Computed values

hafnium niobium oxide (HfNbO4) [Pmmn, #59] by PW91 -> unit cell volume (12 atoms) 132.3 Å³
Heusler Pd2HfGa by vdW-DF-cx -> unit cell volume 256.0 Å³, number of atoms in the cell 16, volume per atom 16.00 Å³
Cs2RbAsF6 [Fm-3m, #225] by HSE06 -> unit cell volume (40 atoms) 860.4 Å³
Pd7Cu2 intermetallic [C2/m, #12] by PBEsol -> unit cell volume (Z = 2) 250.2 Å³
hafnium nickel silicide (HfNi2Si2) [I4/mmm, #139] by PBE -> unit cell volume 136.4 Å³, number of atoms in the cell 10
barium cerium tin oxide (Ba3CeSn2O9) [P-3m1, #164] by r2SCAN -> unit cell volume (Z = 1) 227.7 Å³
Pb2SSe [P3m1, #156] by PET-MAD-S 1.6 (machine-learned potential) -> unit cell volume 114.7 Å³, number of formula units Z 1, volume per atom 28.68 Å³
FeCo3Ga2 intermetallic [P4/mmm, #123] by PBEsol -> unit cell volume (6 atoms) 68.03 Å³
lithium vanadium selenide (LiVSe2) [R3m, #160] by HSE06 -> unit cell volume (hexagonal axes, Z = 3) 198.5 Å³, volume per atom 16.54 Å³
Cu2Al5 [R-3m] by PBEsol -> unit cell volume (hexagonal axes, Z = 3) 306.0 Å³, volume per atom 14.57 Å³
AlF3 [Pm-3m] by PBE -> unit cell volume (Z = 1) 48.32 Å³, volume per atom 12.08 Å³
YTlSTe [R3m, #160] by HSE06 -> unit cell volume (hexagonal axes, 12 atoms) 372.4 Å³
Co5Al4Ge [P4/mmm] by PBEsol -> unit cell volume (Z = 1) 113.6 Å³
ScSbO4 [C2/m] by SevenNet-l3i5 (machine-learned potential) -> unit cell volume (Z = 4) 339.8 Å³
Hg2STe [R3m, #160] by LDA -> unit cell volume (hexagonal axes) 350.3 Å³, number of formula units Z 3
ZrTi7O4 [P3m1] by PBEsol -> unit cell volume 148.9 Å³, number of formula units Z 1
copper mercury cobalt sulfide (Cu3HgCo4S8) [R-3m, #166] by PBEsol -> unit cell volume (hexagonal axes) 769.4 Å³, number of atoms in the cell 48
K2CuCoH6 [P-3m1] by r2SCAN -> unit cell volume (Z = 1) 125.5 Å³
HfV2N [P4/nmm] by PBEsol -> unit cell volume 100.1 Å³, number of formula units Z 2
copper manganese fluoride (CuMn2F6) [Cc, #9] by r2SCAN+U -> unit cell volume (36 atoms) 421.2 Å³
Nb2Mo3S7Se3 [Cm] by r2SCAN+D3(BJ) -> unit cell volume 574.6 Å³, number of atoms in the cell 30
PbTiO3 (lead(II) titanate) [P21/m, #11] by PBEsol -> unit cell volume 151.8 Å³, number of formula units Z 2, volume per atom 15.18 Å³
V2Nb2S5Se3 [Pm, #6] by rev-vdW-DF2 -> unit cell volume 228.7 Å³, number of atoms in the cell 12
SmPd4Au5 intermetallic [P4/m, #83] by r2SCAN -> unit cell volume 173.9 Å³, number of formula units Z 1, volume per atom 17.39 Å³
Cd4Zn2S3Se3 [P3m1] by PBEsol -> unit cell volume 293.3 Å³, number of atoms in the cell 12, volume per atom 24.44 Å³
strontium lanthanum cobalt phosphide (SrLa3Co8P8) [P4/mmm, #123] by r2SCAN -> unit cell volume (Z = 1) 321.6 Å³
CuAu-ordered copper thiogallate [P-4m2, #115] by HSE06 -> unit cell volume 75.64 Å³, number of formula units Z 1
Y3FeAl3Sn2 intermetallic [P-62m, #189] by PBEsol -> unit cell volume 188.1 Å³, number of formula units Z 1
Ti3Si2 [P4/mbm] by r2SCAN -> unit cell volume (Z = 2) 151.5 Å³, volume per atom 15.15 Å³
silver tin selenide (AgSn2Se3) [C2/c, #15] by PBEsol -> unit cell volume (24 atoms) 565.7 Å³
Li3Pt2Ge2 [R-3m] by r2SCAN -> unit cell volume (hexagonal axes, Z = 3) 313.5 Å³, volume per atom 14.93 Å³
MgSc2Hf intermetallic [P4/mmm, #123] by PBEsol -> unit cell volume 90.42 Å³, number of atoms in the cell 4